Computed values

Q: What does r2SCAN give for a Ga_Al center (8-fold site) in Ir5ZnAl4 (No. 123) (1 in every 16 substituted)?
A: The electronic DOS in a window of about ±0.4 eV centered on the Fermi energy is 0.146 states/eV per atom.